Calculated properties

We ran vdW-DF3-opt2 on calcium pernitride (CaN2) [R-3m] and found that its unit cell volume (hexagonal axes, 9 atoms) is 131.0 Å³.
We ran PET-OMat-S (machine-learned potential) on Rh2Au3 [I4/mmm] and found that its unit cell volume (Z = 2) is 163.2 Å³.
When HfSn2S3Se3 [R3] is calculated with r2SCAN+D3(BJ)-ATM, the unit cell volume (hexagonal axes, Z = 3) is 675.9 Å³.
When GdPt2 [Fd-3m] is calculated with DFT (r2SCAN), the unit cell volume is 452.4 Å³, the number of atoms in the cell is 24 and the volume per atom is 18.85 Å³.
We ran r2SCAN+rVV10 on W3S2Se4 [P3m1] and found that its unit cell volume (9 atoms) is 183.3 Å³ and its volume per atom is 20.36 Å³.
When double perovskite Mn2FeReO6 is calculated with r2SCAN+U, the unit cell volume (20 atoms) is 215.6 Å³.
When Sr2PtSeO6 [I4/m] is calculated with DFT (PBE), the unit cell volume (Z = 2) is 259.2 Å³.
When ReHCl6 [P-1] is calculated with r2SCAN+rVV10, the unit cell volume is 179.0 Å³ and the number of atoms in the cell is 8.